Simulation summary

Q: What does DFT-r2SCAN give for the (102) surface of SrCu4SbP2 [P4/mmm] (ending in Cu over P)?
A: The surface energy γ is 0.62 J m-2.

Task: estimate the DFT-r2SCAN result for the (0001) face of hexagonal GeMn₃.
Answer: surface energy γ 1.26 J m-2